DFT results

- tetragonal In₂ClF₂ (space group I4/mmm): r²SCAN+rVV10 magnetic moment 0.00 μB per formula unit
- tetragonal HfNb₂Mn₃ (space group P4/mmm): DFT (PBEsol) net magnetic moment 0.26 μB per formula unit
- rhombohedral GdTlTe₂ (space group R-3m): DFT (PBEsol) (remark: other calculations of this phase find no net moment) net moment 7.00 μB/formula unit
- cubic Ni₇Zn (space group Fm-3m): DFT (r2SCAN) total magnetic moment 4.30 μB per formula unit
- triclinic La₄Al₅Si₃H₄ (space group P1): DFT (r2SCAN) total spin moment 0.00 μB/formula unit
- V2Sn2S3Se5 (space group Cm): rVV10 (remark: another spin order may be lower) total spin moment per formula unit 0.69 μB
- Ir3Si2 (space group P-3m1): DFT (r2SCAN) net moment 0.00 μB/formula unit
- monoclinic BeCuF₄ (space group P2₁/c): DFT (PBEsol) (remark: other calculations of this phase find no net moment) total magnetic moment 1.00 μB per formula unit
- hexagonal Pd₃Pt₃Sn₂Si (space group P-62m): DFT (r2SCAN) net moment 0.00 μB/formula unit
- orthorhombic Li₂V₃O₇ (space group Fmmm): DFT (r2SCAN) (remark: another spin order may be lower) net magnetic moment per formula unit 3.0 μB
- rhombohedral SrLa₈Zr₇N₁₆ (space group R-3m): DFT (r2SCAN) net moment 0.00 μB/formula unit
- Heusler CuAuZn₂: DFT (r2SCAN) net magnetic moment 0.00 μB/formula unit
- monoclinic SrZnGa₂S₅ (space group Cm): DFT (r2SCAN) total spin moment 0.00 μB/formula unit
- trigonal SrZn₂As₂ (space group P-3m1): DFT (r2SCAN) net moment 0.00 μB per formula unit
- rhombohedral SrZrN₂ (space group R-3m): DFT (r2SCAN) total magnetic moment 0.00 μB/formula unit
- brownmillerite Sr₂Fe₂O₅ (space group Pbcm): hybrid DFT (HSE06) (remark: other calculations of this phase find no net moment) magnetic moment 10.00 μB per formula unit
- trigonal LaBMnO₅ (space group P3₁): PBE+U (remark: another spin order may be lower) net moment 3.00 μB per formula unit
- monoclinic GeRu₂O₅ (space group P2₁): DFT (r2SCAN) magnetic moment 0.27 μB/formula unit
- InTe (space group Fm-3m): DFT (PBE) magnetic moment 0.00 μB per formula unit
- cubic NiTiF₆ (space group Fm-3m): WC (remark: other calculations of this phase find no net moment) magnetic moment per formula unit 2.0 μB
- rhombohedral SrLaFe₂O₆ (space group R-3): DFT (r2SCAN) magnetic moment per formula unit 4.0 μB
- BaPdNpO6 (space group P-31c): DFT (r2SCAN) total magnetic moment 1.00 μB per formula unit
- Tl3Bi2Se5 (space group C2/m): r²SCAN+rVV10 magnetic moment 0.00 μB/formula unit
- monoclinic Cu₂InAlTe₂Se₂ (space group C2): r²SCAN+rVV10 net moment per formula unit 0.00 μB